According to rVV10, a two-dimensional structure of Pt2TaS3Se3 (Cm) (2-layer-thick film) has a cleavage energy Ecl of 0.5 J/m². At the DFT (r2SCAN) level, intermetallic Pd2PtBi (P4/mmm) shows a modulus of the bismuth nuclear quadrupole coupling e²Qq/h of 30.8 MHz and a highest-frequency Bi NQR line of 5.14 MHz. According to DFT (r2SCAN), silver protactinium sulfide (AgPaS3) (Pmc21) has an intensity reflection coefficient at 450 nm of 32 %, an intensity reflection coefficient at 550 nm of 37 %, an intensity reflection coefficient at 633 nm of 38 % and an intensity reflection coefficient at 650 nm of 39 %. According to HSE12, the (11-20) surface of Al5P2As2Sb (R3m) (8.0 Å film) has a calculated minimum direct band gap of 2.061 eV. According to r2SCAN shifted to the HSE06 gap, KBaOsO4 (I4mm) has a calculated absorption threshold measured from the band-gap energy of 0.42 eV, a photon energy hν at the 10 per micron onset of direct absorption of 2.72 eV, a direct optical absorption coefficient α at λ = 589 nm of 0.00 per μm and a limiting efficiency of a 0.5-micrometre-thick solar cell based on the direct absorption spectrum of 10.0 %. According to DFT (PBEsol), intermetallic MnFe3Ga4 (P4/mmm) has a D(E) averaged from about 0.2 eV below to about 0.2 eV above EF of 0.967 states/eV per atom, a spin polarization ratio near the Fermi energy of -64.58 %, a maximum site-projected spin moment of 2.221 μ_B, an E_MAE (easy axis > 0) of 0.045 meV atom⁻¹, a Ku of 0.614 MJ/m³ and an orbital contribution to the magnetic moment of the most magnetic element of 0.036 μ_B. According to r2SCAN+rVV10, SrBaSiSe4 (P21/m) has an electron occupation of the 5p subshell per barium atom of 6.0, a DOS-weighted average of E − E_VBM over occupied Ba 5p states of -12.15 eV, an electron occupation of the 3p subshell per silicon atom of 2.3, an electron occupation of the 4p subshell per selenium atom of 5.0 and a DOS-weighted average of E − E_VBM over occupied Se 4p states of -1.81 eV. At the DFT (r2SCAN) level, intermetallic Zr7Sn (Fm-3m) shows a K0 of 97 GPa. At the hybrid DFT (HSE06) level, RhBaOF4 (Pbcm) shows a max abs(m) in Rh atomic spheres of 0.50 μ_B and a max abs(m) in O atomic spheres of 0.30 μ_B. At the DFT (r2SCAN) level, LiNbO2 (P63/mmc) shows an orientation-averaged linear CTE (100 K) of 3.5 ppm/K, an orientation-averaged linear CTE (200 K) of 8.9 ppm/K, an orientation-averaged linear CTE (300 K) of 11.5 ppm/K, an orientation-averaged linear CTE (400 K) of 12.8 ppm/K, an orientation-averaged linear CTE (500 K) of 13.4 ppm/K and an orientation-averaged linear CTE (700 K) of 14.0 ppm/K. At the DFT (r2SCAN) level, intermetallic YPt2Sn (P21/m) shows an electron occupation of the 5p subshell per tin atom of 2.7 and a mean energy of the filled tin 5p states measured from the Fermi level of -3.74 eV. At the DFT (r2SCAN) level, intermetallic LaPt2Ga (Pnma) shows a lanthanum 5d density of states at the Fermi energy per eV per lanthanum atom of 0.60, a lanthanum 4f density of states at the Fermi energy per eV per lanthanum atom of 0.094, a platinum 5d density of states at the Fermi energy per eV per platinum atom of 0.22, a gallium 4s density of states at the Fermi energy per eV per gallium atom of 0.063 and a gallium 4p density of states at the Fermi energy per eV per gallium atom of 0.58.